DFT results

| Formula | Symmetry | Theory | Result |
|---|---|---|---|
| La3In3Ga | C2/m | r2SCAN | cell volume V 834.1 Å³; number of formula units Z 4 |
| RbNa2H3 | Immm | r2SCAN | cell volume V (Z = 2) 220.1 Å³; volume per atom 18.34 Å³ |
| Pd2NiIn | P4/mmm | HSE06 | cell volume V (4 atoms) 61.31 Å³ |
| wurtzite indium antimonide | P63mc | r2SCAN | cell volume V 140.9 Å³; number of atoms in the cell 4 |
| Al4GeO8 | C2/m | PBE | cell volume V (26 atoms) 266.7 Å³ |
| ZrNiGe | Pnma | r2SCAN | cell volume V 186.5 Å³; number of atoms in the cell 12 |
| SrCa2Se3 | P-3m1 | PET-OMat-S (machine-learned potential) | cell volume V (6 atoms) 168.5 Å³ |
| TaNbP2 | Pc | PBEsol | cell volume V (8 atoms) 124.1 Å³ |